Simulation summary

CsTeSe3 (#14) was studied in r2SCAN+rVV10, where its energy above hull equals 0.0 meV/atom, its cohesive energy equals 2.85 eV/atom, its density equals 4.92 g/cm³ and its formation energy with spin-orbit coupling equals -0.569 eV/atom.

Within r2SCAN+U, Li4Co3Ti3Sn2O16 (#8) is found to have an energy above hull of 61 meV/atom, a density of 4.92 g/cm³ and a formation energy with spin-orbit coupling of -2.273 eV/atom.

SrGa2(SeO3)4 (P-1) was studied in DFT (r2SCAN), where its energy above hull equals 0.0 meV/atom, its cohesive energy equals 4.20 eV/atom and its density equals 4.66 g/cm³.

Within r2SCAN+U, YMnF7 (#14) is found to have an energy above hull of 0.0 meV/atom and a density of 3.92 g/cm³.

Within DFT (r2SCAN), SrGeO3 (P-1) is found to have an energy above hull of 0.0 meV/atom, a cohesive energy of 5.36 eV/atom and a density of 4.59 g/cm³. Measurements on it find a density of 4.47 g/cm³ (triclinic, direct density measurement).

CsLiUSe3 (#63) was studied in r2SCAN+rVV10, where its energy above hull equals 0.0 meV/atom, its cohesive energy equals 4.35 eV/atom, its density equals 5.69 g/cm³ and its formation energy with spin-orbit coupling equals -1.598 eV/atom.

Within r2SCAN+U, Sr2MgNpO6 (#14) is found to have an energy above hull of 0.0 meV/atom and a density of 6.50 g/cm³.

Within r2SCAN+rVV10, LuSBr (#59) is found to have an energy above hull of 0.0 meV/atom, a cohesive energy of 5.28 eV/atom and a density of 5.77 g/cm³. In experiments on it, the density is 5.67 g/cm³ (FeOCl type, X-ray density).

Within DFT (r2SCAN), GeNb2O6 (#9) is found to have an energy above hull of 17 meV/atom, a cohesive energy of 6.29 eV/atom and a density of 5.14 g/cm³.

Within r2SCAN+U, RbTl2WF6 (#12) is found to have an energy above hull of 40 meV/atom and a density of 6.75 g/cm³.

Within r2SCAN+rVV10, BaYAgTeSe2 (#63) is found to have an energy above hull of 68 meV/atom, a cohesive energy of 4.61 eV/atom, a density of 5.88 g/cm³ and a formation energy with spin-orbit coupling of -1.666 eV/atom.

Rb3MgGe2Br9 (#164) was studied in r2SCAN+rVV10, where its energy above hull equals 37 meV/atom, its cohesive energy equals 3.09 eV/atom and its density equals 3.99 g/cm³.